Computed values

HfTaIr in Pmmn, no. 59 / DFT-r2SCAN / interband ε2 (0.5 eV) 72 / interband ε2 (0.75 eV) 56 / interband ε2 (1 eV) 42 / interband ε2 (1.25 eV) 41 / interband ε2 (1.5 eV) 31 / interband ε2 (2 eV) 21
Zr0.75Cr0.25O2 in P21/c, random alloy / DFT-r2SCAN / formation energy -3.25 eV per atom
Al3PAs2 in I-4m2 / SG4 / transverse speed of sound in a polycrystal 3.482 km/s / elastic Debye temperature 413.0 K
SrSn(SO4)2 in P-3, no. 147 / DFT-r2SCAN / electrons per atom (filled shells, Sn 5s) 1.9 / band centre from the valence band top (filled shells, Sn 5s) -3.24 eV / electrons per atom (filled shells, Sn 5p) 0.8 / band centre from the valence band top (filled shells, Sn 5p) -5.52 eV / electrons per atom (filled shells, S 3p) 1.2 / band centre from the valence band top (filled shells, S 3p) -6.69 eV
C3H4KN3O4 in C2/m, no. 12 / r2SCAN+rVV10 / mean Bader charge (K) 0.89 e / mean Bader charge (C) 1.96 e / mean Bader charge (O) -1.26 e / mean Bader charge (N) -1.34 e / mean Bader charge (H) 0.58 e
C30H28Cl2N4O2Pt in P-1, no. 2 / r2SCAN+rVV10 / electron effective mass 8.90 electron masses
Sr2CaBiO6 in C2/m, no. 12 / DFT-r2SCAN / quadrupole coupling size (Ca) 1.23 MHz / highest NQR line (Ca) 0.249 MHz / field gradient Vzz (Bi) 8.24 ×10²¹ V/m² / field gradient's asymmetry (Bi) 0.58 / quadrupole coupling size (Bi) 84.1 MHz / highest NQR line (Bi) 13.6 MHz
B2 PdAl in Pm-3m, no. 221, (110)-oriented surface, PdAl-terminated, with PdAl beneath / DFT-r2SCAN / surface energy 1.33 J/m²
MnNbVSe4 in Cm, no. 8 / DFT-r2SCAN / electrons per atom (filled shells, Mn 3d) 5.4 / band centre from the Fermi level (filled shells, Mn 3d) -3.75 eV / electrons per atom (filled shells, Nb 4d) 4.1 / band centre from the Fermi level (filled shells, Nb 4d) -3.39 eV / electrons per atom (filled shells, V 3d) 3.8 / band centre from the Fermi level (filled shells, V 3d) -2.07 eV
Ti3Zn in Pm-3n / DFT-r2SCAN / quadrupole coupling size (Zn) 0.425 MHz / highest NQR line (Zn) 0.127 MHz
BaCaAs2O7 in P-1, no. 2 / DFT-r2SCAN / mean Bader basin volume (Ba) 24.4 Å³ / mean Bader basin volume (Ca) 12.1 Å³ / mean Bader basin volume (As) 7.8 Å³ / mean Bader basin volume (O) 16.2 Å³
Na2CaPbCl6 in R3 / DFT-HSE06 / theoretical least direct gap 5.34 eV / theoretical band gap with spin-orbit coupling 4.62 eV / theoretical least direct gap with spin-orbit coupling 4.62 eV
Ca2AuGa7 in P-4m2, no. 115 / DFT-r2SCAN / states at Fermi level with spin-orbit coupling 0.21 per eV per atom
VMoRhPt in Pmmm / DFT-r2SCAN / field gradient Vzz (V) 2.22 ×10²¹ V/m² / field gradient's asymmetry (V) 0.02 / quadrupole coupling size (V) 2.79 MHz / highest NQR line (V) 0.597 MHz / field gradient Vzz (Mo) -1.03 ×10²¹ V/m²
CeThN3H in P3m1, no. 156 / DFT-r2SCAN / electron effective mass 14.00 electron masses
V5S8 in C2/m, no. 12 / DFT-r2SCAN / bulk modulus 71 GPa